Calculated properties

Within DFT (r2SCAN), RbMnAsO (Pmc2₁) is found to have a cell volume per atom of 22.2 Å³ per atom.